Task: estimate the OFR2 result for LaPtInO₆ [P312].
Answer: unit cell volume 127.3 Å³ and number of formula units Z 1

Q: What does GGA-PBEsol give for AgCu₄In₃ [P3m1]?
A: The unit cell volume is 133.7 Å³ and the number of formula units Z is 1.